formula, space group, functional, result
AuCu₃Hf₂, "P4mm, #99", r2SCAN, E_above_hull 74 meV atom⁻¹; cohesive energy of the solid 4.87 eV/atom; electronic density of states at the Fermi level N(EF) 0.32 per eV per atom; band value of the electronic specific heat coefficient 4.50 mJ/(mol K²); crystal density 13.04 g/cc; formation energy with SOC -0.248 eV/atom
PtNiY₂C, "P4/mmm, #123", r2SCAN, E_above_hull 82 meV atom⁻¹; cohesive energy of the solid 5.98 eV/atom; electronic density of states at the Fermi level N(EF) 0.46 per eV per atom; band value of the electronic specific heat coefficient 5.40 mJ/(mol K²); crystal density 8.34 g/cc; formation energy with SOC -0.723 eV/atom
Al₄AuSr₂Si₃, "P4̄m2, #115", r2SCAN, E_above_hull 111 meV atom⁻¹; cohesive energy of the solid 3.91 eV/atom; electronic density of states at the Fermi level N(EF) 0.26 per eV per atom; band value of the electronic specific heat coefficient 6.2 mJ/(mol K²); crystal density 4.53 g/cc; formation energy with SOC -0.375 eV/atom
HfTi2NiPd3As4, Pm, r2SCAN, E_above_hull 38 meV atom⁻¹; cohesive energy of the solid 4.77 eV/atom; electronic density of states at the Fermi level N(EF) 0.13 per eV per atom; band value of the electronic specific heat coefficient 3.4 mJ/(mol K²); crystal density 8.67 g/cc; formation energy with SOC -0.757 eV/atom
W₂Sc₂C₃, "C2/m, #12", r2SCAN, E_above_hull 57 meV atom⁻¹; cohesive energy of the solid 7.14 eV/atom; electronic density of states at the Fermi level N(EF) 0.28 per eV per atom; band value of the electronic specific heat coefficient 4.62 mJ/(mol K²); crystal density 8.99 g/cc; formation energy with SOC -0.438 eV/atom
HgCuH₂F₈, "P1̄, #2", r2SCAN+rVV10, E_above_hull 104 meV atom⁻¹; cohesive energy of the solid 2.85 eV/atom; electronic density of states at the Fermi level N(EF) 0.28 per eV per atom; band value of the electronic specific heat coefficient 7.9 mJ/(mol K²); crystal density 5.16 g/cc; formation energy with SOC -1.462 eV/atom
Pd5Sb, C2/m, r2SCAN, E_above_hull 11 meV atom⁻¹; cohesive energy of the solid 4.15 eV/atom; electronic density of states at the Fermi level N(EF) 0.49 per eV per atom; band value of the electronic specific heat coefficient 6.96 mJ/(mol K²); crystal density 11.53 g/cc; formation energy with SOC -0.298 eV/atom
AlGaPdBa, "R3m, #160", r2SCAN, E_above_hull 93 meV atom⁻¹; cohesive energy of the solid 3.76 eV/atom; electronic density of states at the Fermi level N(EF) 0.61 per eV per atom; band value of the electronic specific heat coefficient 5.72 mJ/(mol K²); crystal density 5.67 g/cc
Te₃Se, "Im3̄m, #229", r2SCAN+rVV10, E_above_hull 122 meV atom⁻¹; cohesive energy of the solid 2.45 eV/atom; electronic density of states at the Fermi level N(EF) 0.53 per eV per atom; band value of the electronic specific heat coefficient 5.00 mJ/(mol K²); crystal density 6.53 g/cc; formation energy with SOC 0.102 eV/atom
Sn₄Ni₂Ca₃, "C2/m, #12", r2SCAN, E_above_hull 20 meV atom⁻¹; cohesive energy of the solid 3.72 eV/atom; electronic density of states at the Fermi level N(EF) 0.48 per eV per atom; band value of the electronic specific heat coefficient 10.26 mJ/(mol K²); crystal density 5.52 g/cc; formation energy with SOC -0.544 eV/atom
Co₂Fe, "P3̄m1, #164", r2SCAN, E_above_hull 22 meV atom⁻¹; cohesive energy of the solid 4.83 eV/atom; electronic density of states at the Fermi level N(EF) 0.82 per eV per atom; band value of the electronic specific heat coefficient 5.79 mJ/(mol K²); crystal density 8.55 g/cc
Zn₂AuLaSi, "Imm2, #44", r2SCAN, E_above_hull 20 meV atom⁻¹; cohesive energy of the solid 3.59 eV/atom; electronic density of states at the Fermi level N(EF) 0.34 per eV per atom; band value of the electronic specific heat coefficient 3.95 mJ/(mol K²); crystal density 8.48 g/cc; formation energy with SOC -0.613 eV/atom
Pt₃Mg₂Si₅, "Cmc2₁, #36", r2SCAN, E_above_hull 112 meV atom⁻¹; cohesive energy of the solid 4.89 eV/atom; electronic density of states at the Fermi level N(EF) 0.23 per eV per atom; band value of the electronic specific heat coefficient 5.3 mJ/(mol K²); crystal density 8.19 g/cc; formation energy with SOC -0.507 eV/atom
IrRhSr₂Ge₂, "Ibam, #72", r2SCAN+rVV10, E_above_hull 13 meV atom⁻¹; cohesive energy of the solid 4.94 eV/atom; electronic density of states at the Fermi level N(EF) 0.47 per eV per atom; band value of the electronic specific heat coefficient 6.66 mJ/(mol K²); crystal density 6.98 g/cc; formation energy with SOC -0.696 eV/atom
Cu₃Mg₂Ca, "P6₃/mmc, #194", r2SCAN, E_above_hull 101 meV atom⁻¹; cohesive energy of the solid 2.89 eV/atom; electronic density of states at the Fermi level N(EF) 0.38 per eV per atom; band value of the electronic specific heat coefficient 5.40 mJ/(mol K²); crystal density 4.30 g/cc
La₈AsP₃S₄, "R3̄m, #166", r2SCAN+rVV10, E_above_hull 3 meV atom⁻¹; cohesive energy of the solid 5.93 eV/atom; electronic density of states at the Fermi level N(EF) 0.38 per eV per atom; band value of the electronic specific heat coefficient 14.4 mJ/(mol K²); crystal density 5.47 g/cc
Sc5Co2Sn, I4/mcm, r2SCAN, E_above_hull 70 meV atom⁻¹; cohesive energy of the solid 4.44 eV/atom; electronic density of states at the Fermi level N(EF) 0.63 per eV per atom; band value of the electronic specific heat coefficient 11.84 mJ/(mol K²); crystal density 4.68 g/cc; formation energy with SOC -0.335 eV/atom
Hg₂LiRb₃F₉, "P3̄m1, #164", r2SCAN, E_above_hull 0.0 meV atom⁻¹; cohesive energy of the solid 3.16 eV/atom; electronic density of states at the Fermi level N(EF) 0.16 per eV per atom; band value of the electronic specific heat coefficient 5.5 mJ/(mol K²); crystal density 5.73 g/cc; formation energy with SOC -2.314 eV/atom
CrTiSi, "P6̄2m, #189", r2SCAN, E_above_hull 1 meV atom⁻¹; cohesive energy of the solid 4.83 eV/atom; electronic density of states at the Fermi level N(EF) 0.32 per eV per atom; band value of the electronic specific heat coefficient 2.28 mJ/(mol K²); crystal density 5.11 g/cc
Sc2MgPd9, P4/mmm, r2SCAN, E_above_hull 4 meV atom⁻¹; cohesive energy of the solid 4.62 eV/atom; electronic density of states at the Fermi level N(EF) 0.76 per eV per atom; band value of the electronic specific heat coefficient 21.5 mJ/(mol K²); crystal density 9.55 g/cc
Ru₃TiSc₂, "P4/mmm, #123", r2SCAN, E_above_hull 4 meV atom⁻¹; cohesive energy of the solid 5.94 eV/atom; electronic density of states at the Fermi level N(EF) 0.58 per eV per atom; band value of the electronic specific heat coefficient 8.28 mJ/(mol K²); crystal density 7.82 g/cc
IrNiTl₂O₆, "C2/m, #12", r2SCAN+U, E_above_hull 83 meV atom⁻¹; electronic density of states at the Fermi level N(EF) 0.10 per eV per atom; band value of the electronic specific heat coefficient 2.4 mJ/(mol K²); crystal density 10.61 g/cc; formation energy with SOC -0.932 eV/atom
NiAg₂Cl₆, "Pnnm, #58", r2SCAN+U, E_above_hull 41 meV atom⁻¹; electronic density of states at the Fermi level N(EF) 0.38 per eV per atom; band value of the electronic specific heat coefficient 8.10 mJ/(mol K²); crystal density 3.97 g/cc
Hf2Zr3, C2/c, r2SCAN, E_above_hull 39 meV atom⁻¹; cohesive energy of the solid 5.95 eV/atom; electronic density of states at the Fermi level N(EF) 0.71 per eV per atom; band value of the electronic specific heat coefficient 8.30 mJ/(mol K²); crystal density 9.09 g/cc; formation energy with SOC 0.010 eV/atom